Calculated properties

Ca4O19P6 (No. 2), Cl-on-O substitution, Wyckoff position 2i (0.18, 0.97, 0.44), at the chemical potential limit that most favours the defect by r2SCAN with HSE06 band edges => defect formation energy ΔHD,q (q = +1, EF = EV) -1.83 eV, defect formation energy ΔHD,q (q = 0, EF = EV) 3.36 eV, defect formation energy ΔHD,q (q = -1, EF = EV) 7.40 eV
Cd2HgS2Se (No. 36), missing S atom, optimal growth conditions for forming the defect by r2SCAN+rVV10 with HSE06 band edges (remark: further charges may be stable) => defect formation energy ΔHD,q (q = +2, EF = EV) 0.18 eV, defect formation energy ΔHD,q (q = 0, EF = EV) 1.45 eV